We ran PBEsol+DMFT at 600 K on cubic Ti₄CN₃ in Pm3̄m and found that its magnetic-ion contribution to the states at the poorer edge of the DMFT gap (0 if there is no gap or a wide band sets it) is 0.00 %. We ran PBEsol+DMFT at 600 K with a fixed double counting on orthorhombic FeMo₅Ta₆ in Immm and found that its magnetic-ion contribution to the states at the poorer edge of the DMFT gap (0 if there is no gap or a wide band sets it) is 0.00 %. We ran PBEsol+DMFT at 600 K with a fixed double counting on A-site-ordered perovskite Mn₄Cu₃YO₁₂ in Im3̄ (double counting: fixed, bands: pbesol, kelvin: 600) and found that its magnetic-ion contribution to the states at the poorer edge of the DMFT gap (0 if there is no gap or a wide band sets it) is 0.00 %. We ran r²SCAN+DMFT at 600 K with U = 2.1 eV, J = 0.82 eV and a fixed double counting on L10 PtFe (u: 2.1, j: 0.82, double counting: fixed, bands: r2scan, kelvin: 600) and found that its magnetic-ion contribution to the states at the poorer edge of the DMFT gap (0 if there is no gap or a wide band sets it) is 0.00 %.